At the HSE06 level, the Zr-Mo-Ru compound Zr3MoRu2 (P4/mmm, no. 123) shows a cell volume V of 105.1 Å³ and a number of formula units Z of 1. According to r²SCAN, RuOCl2F (P42/mnm) has a cell volume V (20 atoms) of 414.0 Å³ and a volume per atom of 20.70 Å³. According to HSE06, scandium gallium tungsten oxide (ScGaWO6) (P-31c, no. 163) has a volume of the unit cell (18 atoms) of 194.2 Å³. According to r²SCAN, Sr2CaMg2 (P21/m) has a conventional cell volume (Z = 2) of 395.9 Å³. According to EAM (force field), the Ta-W-Mo compound TaW2Mo (Imm2, no. 44) has a unit cell volume (8 atoms) of 130.4 Å³. According to r²SCAN, GaAsO4 (I41/amd) has a unit-cell volume of 248.4 Å³ and a number of formula units Z of 4. At the PBE level, Si3GeN4SeO (P1) shows a unit cell volume of 133.8 Å³, a number of formula units Z of 1 and a volume per atom of 13.38 Å³. At the SevenNet-0 (machine-learned potential) level, yttrium scandium indium nitride (YScInN3) (Imm2, no. 44) shows a cell volume (12 atoms) of 158.0 Å³ and a volume per atom of 13.16 Å³. At the r²SCAN level, the Fe-Pt-Pd-Ni compound Fe6PtPdNi2 (P4mm, no. 99) shows a cell volume V of 124.8 Å³, a number of atoms in the cell of 10 and a volume per atom of 12.48 Å³. At the SevenNet-0 (machine-learned potential) level, zinc lead oxide (Zn3Pb5O8) (Imm2, no. 44) (remark: doubtful: it relaxed to a cell whose proportions differ from the given one's by over 8%) shows a volume of the unit cell of 727.1 Å³ and a number of formula units Z of 2. According to PBEsol, strontium indium lead chloride (SrIn2PbCl6) (R3, no. 146) has a volume of the conventional unit cell (hexagonal axes) of 977.6 Å³ and a number of formula units Z of 3. According to PET-OMat-S (machine-learned potential), the Gd-La-Pd compound GdLaPd4 (F-43m, no. 216) has a unit cell volume (24 atoms) of 476.0 Å³. According to HSE06, lead titanium oxide (PbTiO3) (R-3c, no. 167) has a unit cell volume (hexagonal axes, Z = 6) of 362.4 Å³ and a volume per atom of 12.08 Å³. At the PET-MAD-S 1.6+D3(BJ) (machine-learned potential) level, cadmium chloride (CdCl2) (P-3m1, no. 164) shows a unit cell volume (Z = 1) of 74.01 Å³. According to r2SCAN+rVV10, lithium strontium scandium bromide (LiSrScBr6) (P-31c, no. 163) has a volume of the conventional unit cell of 535.7 Å³ and a number of formula units Z of 2. At the MACE-MPA-0 (machine-learned potential) level, Mg2SnO4 (Pbam) shows a unit cell volume (Z = 2) of 161.6 Å³.